First-principles data

crystal & symmetry & functional & result \\
\hline
α-PbO2-type MgF$_2$ & - & DFT (r2SCAN) & unit cell volume 128.4 Å³; number of atoms in the cell 12; volume per atom 10.70 Å³ \\
ZrPtS$_2$Se$_2$ & C2/m, No. 12 & PBE+D3(BJ) & cell volume 251.1 Å³; number of formula units Z 2 \\
Ca$_2$Cu$_2$Sn & Immm, No. 71 & DFT (r2SCAN) & volume of the unit cell 218.7 Å³; number of formula units Z 2 \\
Mg2PbF6 & P-31m & DFT (r2SCAN) & unit cell volume 124.5 Å³; number of formula units Z 1; volume per atom 13.83 Å³ \\
K$_4$Li$_3$Be$_3$(BF$_4$)F$_{12}$ & Cc, No. 9 & r2SCAN+rVV10 & volume of the conventional unit cell (108 atoms) 1595 Å³ \\
Co$_2$AlGe$_2$ & P$\bar{3}$m1, No. 164 & hybrid DFT (HSE06) & cell volume V (5 atoms) 65.05 Å³ \\
Tb4Mn7Bi6 & Im-3m & DFT-PBE & unit-cell volume 768.7 Å³; number of atoms in the cell 34 \\
SnSi$_7$ & Amm2, No. 38 & MACE-MPA-0 (machine-learned potential) & volume of the conventional unit cell (16 atoms) 354.7 Å³ \\
Ti6MoRh5 & Cmmm & DFT (r2SCAN) & unit cell volume (24 atoms) 355.2 Å³ \\
Cu$_6$SnO$_8$ & Fm$\bar{3}$m, No. 225 & DFT (r2SCAN) & volume of the conventional unit cell (60 atoms) 764.4 Å³ \\
Tl$_2$TiSb$_2$Se$_6$ & C2/m, No. 12 & r2SCAN+rVV10 & unit-cell volume 621.1 Å³; number of atoms in the cell 22; volume per atom 28.23 Å³ \\
Ga2GeAs & P-4m2 & DFT (r2SCAN) & volume of the unit cell (4 atoms) 91.80 Å³; volume per atom 22.95 Å³ \\